{"formula": "HfTiSb", "sg": "Pnma", "xc": "r²SCAN", "elastic shear modulus [GPa]": 60, "Young modulus [GPa]": 155}
{"formula": "MnGeBr4", "sg": "C2/m", "xc": "r²SCAN+U+rVV10", "elastic shear modulus [GPa]": 10.8, "Young modulus [GPa]": 27.7, "Poisson's ratio ν": 0.28, "mass density [g cm⁻³]": 4.40, "bulk modulus −V(∂P/∂V) [GPa]": 19.1, "universal anisotropy factor A_U": 1.6}
{"formula": "AuInO2", "sg": "P63/mmc", "xc": "r²SCAN", "elastic shear modulus [GPa]": 35.9, "Young modulus [GPa]": 99.4, "Poisson's ratio ν": 0.38, "mass density [g cm⁻³]": 9.68, "bulk modulus −V(∂P/∂V) [GPa]": 132, "universal anisotropy factor A_U": 3.1}
{"formula": "IrSiS", "sg": "P21/c", "xc": "r²SCAN", "elastic shear modulus [GPa]": 103, "Young modulus [GPa]": 256, "Poisson's ratio ν": 0.25, "mass density [g cm⁻³]": 8.76, "bulk modulus −V(∂P/∂V) [GPa]": 168, "universal anisotropy factor A_U": 0.33}
{"formula": "GdGe16PTe30", "sg": "P1", "xc": "r²SCAN+rVV10", "elastic shear modulus [GPa]": 10, "Young modulus [GPa]": 26}
{"formula": "Ni3Cd2In", "sg": "P6/mmm", "xc": "r²SCAN", "elastic shear modulus [GPa]": 45, "Young modulus [GPa]": 118}
{"formula": "V4O9", "sg": "Pnma", "xc": "r²SCAN+U", "elastic shear modulus [GPa]": 47, "Young modulus [GPa]": 123}
{"formula": "germanium disulphide-II", "xc": "r²SCAN+rVV10", "elastic shear modulus [GPa]": 17, "Young modulus [GPa]": 42, "measured": "GeS2 (amorphous): shear modulus 6.06 GPa (glass, listed for glass transition range), Young's modulus 20 GPa"}
{"formula": "ScPd5P", "sg": "P4/mmm", "xc": "r²SCAN", "elastic shear modulus [GPa]": 60.9, "Young modulus [GPa]": 163, "Poisson's ratio ν": 0.34, "mass density [g cm⁻³]": 9.40, "bulk modulus −V(∂P/∂V) [GPa]": 171, "universal anisotropy factor A_U": 0.47}
{"formula": "brownmillerite (C4AF)", "xc": "r²SCAN+U", "elastic shear modulus [GPa]": 73.8, "Young modulus [GPa]": 189, "Poisson's ratio ν": 0.28, "mass density [g cm⁻³]": 3.73, "bulk modulus −V(∂P/∂V) [GPa]": 141, "universal anisotropy factor A_U": 0.08, "measured": "Young's modulus 125 GPa, density 3.77 g/cm³ (printed as relative density)"}
{"formula": "C9H12LiNO3", "sg": "P-1", "xc": "r²SCAN+rVV10", "elastic shear modulus [GPa]": 5.5, "Young modulus [GPa]": 14.5, "Poisson's ratio ν": 0.31, "mass density [g cm⁻³]": 1.41, "bulk modulus −V(∂P/∂V) [GPa]": 11.4, "universal anisotropy factor A_U": 8.3}
{"formula": "LaAlBr6", "sg": "P-1", "xc": "r²SCAN", "elastic shear modulus [GPa]": 2, "Young modulus [GPa]": 6}
{"formula": "Co7Ge2", "sg": "P21/m", "xc": "r²SCAN", "elastic shear modulus [GPa]": 67, "Young modulus [GPa]": 179}
{"formula": "Mo2O3(OH)", "sg": "P1", "xc": "r²SCAN+U", "elastic shear modulus [GPa]": 76, "Young modulus [GPa]": 197}
{"formula": "ZnAl4As4Se", "sg": "R3m", "xc": "r²SCAN", "elastic shear modulus [GPa]": 42, "Young modulus [GPa]": 105.1}
{"formula": "Ca2NiPd2", "sg": "Immm", "xc": "r²SCAN", "elastic shear modulus [GPa]": 31, "Young modulus [GPa]": 83}